| Compound | Space group | Functional | Remark | Magnetic moment [μB per formula unit] |
|---|---|---|---|---|
| MnPd2Si | Cmcm | r2SCAN meta-GGA | - | 4.26 |
| In2MnTeO8 | Cmmm | HISS | other calculations of this phase find no net moment | 3.0 |
| Cr$_{3}$Fe$_{2}$Al$_{6}$ | Immm, no. 71 | mBEEF | another spin order may be lower | 10.58 |
| LuPb$_{2}$ | P6$_{2}$22, no. 180 | r2SCAN meta-GGA | - | 0.00 |
| SrGa2Se4 | Cccm | r2SCAN+rVV10 | - | 0.00 |
| MgZn$_{3}$Se$_{4}$ | I$\bar{4}$2m, no. 121 | HSE06 hybrid DFT | - | 0.00 |
| KHf$_{2}$Zr$_{2}$N$_{5}$ | R$\bar{3}$m, no. 166 | r2SCAN+rVV10 | - | 0.00 |
| monobasic potassium phosphate | Cc, no. 9 | r2SCAN meta-GGA | - | 0.00 |